PBEsol predicts that In2GeTe (I-42d) (-1.6% biaxial strain in the (001) plane) has an E_strained − E_unstrained of 3.008 meV atom⁻¹ and a ⟨σ∥⟩ (tension positive) of -0.951 GPa.
r²SCAN gives A15 AuNb3 (+3% biaxial strain in the (111) plane) (remark: doubtful) an E_strained − E_unstrained of 18.01 meV atom⁻¹.
r²SCAN+D4 predicts that the magnesium beryllium zinc telluride MgBeZn2Te4 (R3m, rhombohedral) (-0.8% biaxial strain in the (10-10) plane) has an E_strained − E_unstrained of 1.049 meV atom⁻¹ and a ⟨σ∥⟩ (tension positive) of -0.757 GPa.
PBEsol gives the strontium oxide SrO3 (Aea2, orthorhombic) (+4.5% shear strain between [100] and [010]) an E_strained − E_unstrained of 2.822 meV atom⁻¹ and a shear stress σs of 1.434 GPa.
r²SCAN predicts that the magnesium zinc telluride MgZn5Te6 (P3m1, trigonal) (+1.6% biaxial strain in the (10-10) plane, other dimensions held) has an E_strained − E_unstrained of 5.051 meV atom⁻¹ and a ⟨σ∥⟩ (tension positive) of 1.659 GPa.
MACE-MPA-0 (machine-learned potential) predicts that ScHfCoNi (F-43m) (+1.12% shear strain between [001] and [110]) has an E_strained − E_unstrained of 0.304 meV atom⁻¹ and a shear stress σs of 0.553 GPa.
PBEsol predicts that aluminum orthoniobate (AlNbO4) (P21212, orthorhombic) (-0.5% biaxial strain in the (100) plane) has an E_strained − E_unstrained of 0.619 meV atom⁻¹ and a ⟨σ∥⟩ (tension positive) of -1.724 GPa.
PBEsol predicts that Ag2SnPbBr6 (Cm) (-1% biaxial strain in the (001) plane) has an E_strained − E_unstrained of 0.561 meV atom⁻¹ and a ⟨σ∥⟩ (tension positive) of -0.252 GPa.
MACE-MPA-0 (machine-learned potential) gives Au4Ge3SiY4 (Cm, monoclinic) (-2.4% biaxial strain in the (010) plane) an E_strained − E_unstrained of 11.00 meV atom⁻¹ and a ⟨σ∥⟩ (tension positive) of -3.587 GPa.
EAM (force field) predicts that the Ta-Co-Ni compound TaCoNi2 (Amm2, orthorhombic) (+1.5% biaxial strain in the (001) plane) has an E_strained − E_unstrained of 5.494 meV atom⁻¹ and a ⟨σ∥⟩ (tension positive) of 4.786 GPa.
AM05 predicts that AlAs2B (P-4m2, tetragonal) (-1% biaxial strain in the (001) plane) has an E_strained − E_unstrained of 1.944 meV atom⁻¹ and a ⟨σ∥⟩ (tension positive) of -1.756 GPa.
LDA+SOC predicts that the hafnium telluride HfTe (I41md, tetragonal) (+6.75% shear strain between [110] and [001]) has an E_strained − E_unstrained of 18.16 meV atom⁻¹ and a shear stress σs of 3.914 GPa.
r²SCAN gives hexagonal digallium trisulfide (-1% biaxial strain in the (0001) plane) an E_strained − E_unstrained of 1.074 meV atom⁻¹ and a ⟨σ∥⟩ (tension positive) of -0.809 GPa.
PET-OMat-S+D3(BJ) (machine-learned potential) predicts that Al5Sb3Te3 (Pmm2) (+1.5% biaxial strain in the (001) plane, other dimensions held) has an E_strained − E_unstrained of 3.831 meV atom⁻¹ and a ⟨σ∥⟩ (tension positive) of 1.294 GPa.
rev-vdW-DF2 predicts that MoSe4Te4W3 (Cm, monoclinic) (+1% uniaxial strain along [100]) has an E_strained − E_unstrained of 0.225 meV atom⁻¹ and an applied uniaxial stress (σ > 0 for tension) of 0.380 GPa.
SevenNet-l3i5 (machine-learned potential) gives the Sc-Ag-In compound Sc5Ag4In (P4/mmm, tetragonal) (+0.75% biaxial strain in the (001) plane) an E_strained − E_unstrained of 0.271 meV atom⁻¹ and a ⟨σ∥⟩ (tension positive) of 0.300 GPa.
LDA predicts that CaCuFTe (P4/nmm, tetragonal) (+1.5% biaxial strain in the (001) plane, other dimensions held) has an E_strained − E_unstrained of 4.012 meV atom⁻¹ and a ⟨σ∥⟩ (tension positive) of 2.313 GPa.
r²SCAN gives β-gallium sesquioxide (-1.5% biaxial strain in the (001) plane) an E_strained − E_unstrained of 5.396 meV atom⁻¹ and a ⟨σ∥⟩ (tension positive) of -5.262 GPa.
SevenNet-0 (machine-learned potential) gives the Sc-Hf-Zr compound Sc9Hf2Zr (Immm, orthorhombic) (-1.5% uniaxial strain along [010]) an E_strained − E_unstrained of 0.809 meV atom⁻¹ and an applied uniaxial stress (σ > 0 for tension) of -0.707 GPa.
MACE-MPA-0 (machine-learned potential) gives Sr6In2O (Fm-3m) (-1% uniaxial strain along [111]) an E_strained − E_unstrained of 0.536 meV atom⁻¹ and an applied uniaxial stress (σ > 0 for tension) of -0.508 GPa.
rev-vdW-DF2 predicts that zincblende mercury(II) telluride (+2% uniaxial strain along [111], other dimensions held) has an E_strained − E_unstrained of 2.596 meV atom⁻¹ and an applied uniaxial stress (σ > 0 for tension) of 1.113 GPa.
LDA predicts that wurtzite beryllium monosulfide (P63mc, hexagonal) (-1.5% biaxial strain in the (11-20) plane) has an E_strained − E_unstrained of 4.803 meV atom⁻¹ and a ⟨σ∥⟩ (tension positive) of -3.550 GPa.
PBEsol predicts that Ga2Sc3N5 (C2/m) (+3% biaxial strain in the (010) plane, other dimensions held) (remark: doubtful: two programs disagree under PBEsol) has an E_strained − E_unstrained of 26.47 meV atom⁻¹.
LDA gives the hafnium tin selenide Hf2SnSe6 (P-3m1, trigonal) (+1% biaxial strain in the (0001) plane) an E_strained − E_unstrained of 2.101 meV atom⁻¹ and a ⟨σ∥⟩ (tension positive) of 1.394 GPa.
MS1 gives RuIrO4 (Pmn21) (+1.2% biaxial strain in the (001) plane) an E_strained − E_unstrained of 3.131 meV atom⁻¹ and a ⟨σ∥⟩ (tension positive) of 4.070 GPa.
r²SCAN gives the cesium bismuth fluoride CsBi2F7 (Cmmm, orthorhombic) (+0.75% uniaxial strain along [001]) an E_strained − E_unstrained of 0.435 meV atom⁻¹ and an applied uniaxial stress (σ > 0 for tension) of 0.949 GPa.
SevenNet-l3i5 (machine-learned potential) predicts that the Ti-Mn-V-Mo compound TiMnV4Mo2 (Pmmn, orthorhombic) (-2.4% biaxial strain in the (001) plane) has an E_strained − E_unstrained of 11.08 meV atom⁻¹ and a ⟨σ∥⟩ (tension positive) of -5.300 GPa.
r²SCAN predicts that Ge3Ni4Si (Pm, monoclinic) (+1.5% biaxial strain in the (010) plane) (remark: doubtful) has an E_strained − E_unstrained of 3.418 meV atom⁻¹.
LDA gives zinc monosulfide (ZnS) (R3m, rhombohedral) (+1.5% biaxial strain in the (0001) plane) an E_strained − E_unstrained of 4.399 meV atom⁻¹ and a ⟨σ∥⟩ (tension positive) of 2.468 GPa.
r²SCAN gives the lithium thallium gallium telluride Li2TlGaTe4 (I-4, tetragonal) (+1% uniaxial strain along [001]) an E_strained − E_unstrained of 0.207 meV atom⁻¹ and an applied uniaxial stress (σ > 0 for tension) of 0.209 GPa.
CHGNet 0.3.0 (machine-learned potential) gives Ta3VMn4Co8 (Pm-3m) (+1.5% biaxial strain in the (111) plane) an E_strained − E_unstrained of 3.307 meV atom⁻¹ and a ⟨σ∥⟩ (tension positive) of 2.727 GPa.
PBEsol gives LiF2H (R-3m) (+1.5% biaxial strain in the (11-20) plane) an E_strained − E_unstrained of 1.702 meV atom⁻¹ and a ⟨σ∥⟩ (tension positive) of 2.135 GPa.